Simulation summary

With r2SCAN, we obtain for SbO(AsO4) (space group P212121) a modulus of the arsenic nuclear quadrupole coupling e²Qq/h of 16.8 MHz and a frequency of the uppermost As NQR line of 9.07 MHz. Calculations on the terbium bismuth oxide Tb2BiO2 (space group I4/mmm) with r2SCAN yield a modulus of the oxygen nuclear quadrupole coupling e²Qq/h of 0.614 MHz and a frequency of the uppermost O NQR line of 0.184 MHz. Calculations on Cs2ZrBr4Cl2 (space group C2/m) with r2SCAN+rVV10 yield a modulus of the zirconium nuclear quadrupole coupling e²Qq/h of 18.2 MHz, a frequency of the uppermost Zr NQR line of 5.45 MHz, a Br-site V_zz of 13.9 ×10²¹ V/m², a quadrupole asymmetry parameter for bromine of 0.24, a modulus of the bromine nuclear quadrupole coupling e²Qq/h of 103 MHz and a frequency of the uppermost Br NQR line of 52.3 MHz. Calculations on Hf2NiGe (space group P21/m) with r2SCAN yield a modulus of the germanium nuclear quadrupole coupling e²Qq/h of 9.10 MHz and a frequency of the uppermost Ge NQR line of 1.51 MHz. With r2SCAN, we obtain for the scandium cobalt platinum silicide Sc2CoPt3Si4 (space group P-4m2) a modulus of the cobalt nuclear quadrupole coupling e²Qq/h of 44.6 MHz and a frequency of the uppermost Co NQR line of 9.57 MHz. Calculations on the magnesium niobium vanadium oxide Mg2NbVO6 (space group R3) with r2SCAN+U yield a modulus of the vanadium nuclear quadrupole coupling e²Qq/h of 10.1 MHz and a frequency of the uppermost V NQR line of 2.15 MHz. With r2SCAN+U, we obtain for CsNi(SeO4)2 (space group R-3) a modulus of the nickel nuclear quadrupole coupling e²Qq/h of 23.1 MHz, a frequency of the uppermost Ni NQR line of 11.6 MHz, a Se-site V_zz of -6.03 ×10²¹ V/m² and a quadrupole asymmetry parameter for selenium of 0.70. Calculations on Pd8Cu2Al intermetallic (space group C2/m) with r2SCAN yield a modulus of the aluminum nuclear quadrupole coupling e²Qq/h of 1.86 MHz and a frequency of the uppermost Al NQR line of 0.543 MHz. With r2SCAN, we obtain for V2MnB2 (space group P4/mbm) a modulus of the manganese nuclear quadrupole coupling e²Qq/h of 23.0 MHz, a frequency of the uppermost Mn NQR line of 6.91 MHz, a B-site V_zz of -0.06 ×10²¹ V/m², a quadrupole asymmetry parameter for boron of 0.89, a modulus of the boron nuclear quadrupole coupling e²Qq/h of 0.054 MHz and a frequency of the uppermost B NQR line of 0.030 MHz. Calculations on the titanium gold zinc nitride Ti4AuZnN2 (space group P-6m2) with r2SCAN yield a modulus of the nitrogen nuclear quadrupole coupling e²Qq/h of 0.086 MHz and a frequency of the uppermost N NQR line of 0.065 MHz. Calculations on the sodium copper uranium sulfide NaCuUS3 (space group Cmcm) with r2SCAN yield a modulus of the copper nuclear quadrupole coupling e²Qq/h of 3.08 MHz and a frequency of the uppermost Cu NQR line of 1.54 MHz. Calculations on BaCo2(PO4)2 (space group R-3) with r2SCAN+U yield a modulus of the cobalt nuclear quadrupole coupling e²Qq/h of 108 MHz, a frequency of the uppermost Co NQR line of 23.2 MHz, a P-site V_zz of -2.69 ×10²¹ V/m² and a quadrupole asymmetry parameter for phosphorus of 0.00. With r2SCAN, we obtain for SrTiTaIr2 intermetallic (space group I-4m2) a modulus of the titanium nuclear quadrupole coupling e²Qq/h of 30.0 MHz, a frequency of the uppermost Ti NQR line of 6.43 MHz, a Ta-site V_zz of 23.2 ×10²¹ V/m², a quadrupole asymmetry parameter for tantalum of 0.00, a modulus of the tantalum nuclear quadrupole coupling e²Qq/h of 1781 MHz and a frequency of the uppermost Ta NQR line of 382 MHz. Calculations on Ti2CuH2 (space group I4/mmm) with r2SCAN yield a modulus of the copper nuclear quadrupole coupling e²Qq/h of 21.2 MHz, a frequency of the uppermost Cu NQR line of 10.6 MHz, a H-site V_zz of -0.13 ×10²¹ V/m², a quadrupole asymmetry parameter for hydrogen of 0.00, a modulus of the hydrogen nuclear quadrupole coupling e²Qq/h of 0.0087 MHz and a frequency of the uppermost H NQR line of 0.0065 MHz. With r2SCAN, we obtain for the potassium lithium niobium oxide K2LiNbO4 (space group C2/m) a modulus of the niobium nuclear quadrupole coupling e²Qq/h of 38.2 MHz and a frequency of the uppermost Nb NQR line of 6.36 MHz. Calculations on CaPd2Al intermetallic (space group R-3m) with r2SCAN yield a modulus of the palladium nuclear quadrupole coupling e²Qq/h of 116 MHz, a frequency of the uppermost Pd NQR line of 34.8 MHz, an Al-site V_zz of 3.71 ×10²¹ V/m², a quadrupole asymmetry parameter for aluminum of 0.00, a modulus of the aluminum nuclear quadrupole coupling e²Qq/h of 13.1 MHz and a frequency of the uppermost Al NQR line of 3.94 MHz. Calculations on Sc4BiAsTe2 (space group P2/m) with r2SCAN yield a modulus of the arsenic nuclear quadrupole coupling e²Qq/h of 5.81 MHz and a frequency of the uppermost As NQR line of 2.92 MHz. With r2SCAN, we obtain for Sr2Pd3CuSb4 (space group P-4m2) a modulus of the copper nuclear quadrupole coupling e²Qq/h of 1.95 MHz and a frequency of the uppermost Cu NQR line of 0.976 MHz. With r2SCAN+U+rVV10, we obtain for the thallium silver vanadium chloride Tl2AgVCl6 (space group C2/m) a modulus of the vanadium nuclear quadrupole coupling e²Qq/h of 8.78 MHz and a frequency of the uppermost V NQR line of 1.81 MHz. With r2SCAN, we obtain for Sr2CaCu intermetallic (space group Cmcm) a modulus of the calcium nuclear quadrupole coupling e²Qq/h of 1.15 MHz, a frequency of the uppermost Ca NQR line of 0.247 MHz, a Cu-site V_zz of -2.75 ×10²¹ V/m², a quadrupole asymmetry parameter for copper of 0.64, a modulus of the copper nuclear quadrupole coupling e²Qq/h of 14.6 MHz and a frequency of the uppermost Cu NQR line of 7.80 MHz. With r2SCAN, we obtain for GdPdSbO6 (space group P312) a modulus of the antimony nuclear quadrupole coupling e²Qq/h of 66.8 MHz, a frequency of the uppermost Sb NQR line of 20.0 MHz, an O-site V_zz of -11.5 ×10²¹ V/m², a quadrupole asymmetry parameter for oxygen of 0.66, a modulus of the oxygen nuclear quadrupole coupling e²Qq/h of 7.13 MHz and a frequency of the uppermost O NQR line of 1.99 MHz. With r2SCAN, we obtain for ScPd3Ga3 intermetallic (space group R-3) a modulus of the palladium nuclear quadrupole coupling e²Qq/h of 84.0 MHz, a frequency of the uppermost Pd NQR line of 24.8 MHz, a Ga-site V_zz of 6.53 ×10²¹ V/m², a quadrupole asymmetry parameter for gallium of 0.23, a modulus of the gallium nuclear quadrupole coupling e²Qq/h of 27.0 MHz and a frequency of the uppermost Ga NQR line of 13.6 MHz. Calculations on MnRu3 (space group P63/mmc) with r2SCAN yield a modulus of the ruthenium nuclear quadrupole coupling e²Qq/h of 12.6 MHz and a frequency of the uppermost Ru NQR line of 3.45 MHz. With r2SCAN, we obtain for V2CrCoIr2Al2 (space group P-4m2) a modulus of the chromium nuclear quadrupole coupling e²Qq/h of 2.03 MHz, a frequency of the uppermost Cr NQR line of 1.01 MHz, a Co-site V_zz of 0.19 ×10²¹ V/m², a quadrupole asymmetry parameter for cobalt of 0.00, a modulus of the cobalt nuclear quadrupole coupling e²Qq/h of 1.91 MHz and a frequency of the uppermost Co NQR line of 0.409 MHz. With r2SCAN, we obtain for Sc2TaCo9 intermetallic (space group R-3m) a modulus of the tantalum nuclear quadrupole coupling e²Qq/h of 1777 MHz and a frequency of the uppermost Ta NQR line of 381 MHz. Calculations on CsTa(AsO4)2 (space group C2/m) with r2SCAN yield a modulus of the tantalum nuclear quadrupole coupling e²Qq/h of 539 MHz, a frequency of the uppermost Ta NQR line of 110 MHz, an As-site V_zz of -12.6 ×10²¹ V/m², a quadrupole asymmetry parameter for arsenic of 0.14, a modulus of the arsenic nuclear quadrupole coupling e²Qq/h of 94.7 MHz and a frequency of the uppermost As NQR line of 47.5 MHz. Calculations on Sr2Zn3In6 intermetallic (space group P-62m) with r2SCAN yield a modulus of the zinc nuclear quadrupole coupling e²Qq/h of 5.60 MHz and a frequency of the uppermost Zn NQR line of 1.68 MHz. Calculations on La2Co2Zn intermetallic (space group C2/c) with r2SCAN yield a modulus of the cobalt nuclear quadrupole coupling e²Qq/h of 19.2 MHz, a frequency of the uppermost Co NQR line of 3.74 MHz, a Zn-site V_zz of -6.48 ×10²¹ V/m², a quadrupole asymmetry parameter for zinc of 0.04, a modulus of the zinc nuclear quadrupole coupling e²Qq/h of 19.1 MHz and a frequency of the uppermost Zn NQR line of 5.73 MHz. With r2SCAN, we obtain for CaMg2In5 intermetallic (space group I4/mmm) a modulus of the magnesium nuclear quadrupole coupling e²Qq/h of 0.273 MHz and a frequency of the uppermost Mg NQR line of 0.082 MHz. Calculations on Sc2Zr3Ru2 intermetallic (space group C2/m) with r2SCAN yield a modulus of the ruthenium nuclear quadrupole coupling e²Qq/h of 46.9 MHz and a frequency of the uppermost Ru NQR line of 13.1 MHz. With r2SCAN+U, we obtain for NaCrVF6 (space group P-31c) a modulus of the chromium nuclear quadrupole coupling e²Qq/h of 3.60 MHz, a frequency of the uppermost Cr NQR line of 1.80 MHz, a V-site V_zz of 1.22 ×10²¹ V/m², a quadrupole asymmetry parameter for vanadium of 0.00, a modulus of the vanadium nuclear quadrupole coupling e²Qq/h of 1.54 MHz and a frequency of the uppermost V NQR line of 0.330 MHz. With r2SCAN+rVV10, we obtain for Ca4SbNSe (space group Cmcm) a modulus of the nitrogen nuclear quadrupole coupling e²Qq/h of 0.907 MHz, a frequency of the uppermost N NQR line of 0.680 MHz, a Se-site V_zz of -3.31 ×10²¹ V/m² and a quadrupole asymmetry parameter for selenium of 0.33.